[r2SCAN with HSE06 band edges] cuprite Cu2O, N substituting for O (N_O): number of unpaired electrons (q = 0) = 1, number of unpaired electrons (q = -1) = 0.00
[r2SCAN with HSE06 band edges] LaGaOS2 in Pbcm, Si substituting for Ga (Si_Ga) (remark: further charges may be stable): number of unpaired electrons (q = +1) = 0.00, number of unpaired electrons (q = 0) = 1
[r2SCAN with HSE06 band edges] AgAlGe2O6 in C2/c, Ge vacancy (V_Ge) (remark: further charges may be stable): number of unpaired electrons (q = +1) = 1, number of unpaired electrons (q = 0) = 0.00, number of unpaired electrons (q = -2) = 0.00, number of unpaired electrons (q = -3) = 1
[r2SCAN+rVV10 with HSE06 band edges] BaAsSe3 in P21/c, Cl substituting for Se (Cl_Se), on the 4e position, fractional coordinates 0.13, 0.19, 0.95: number of unpaired electrons (q = +1) = 0.00, number of unpaired electrons (q = 0) = 1, number of unpaired electrons (q = -1) = 0.00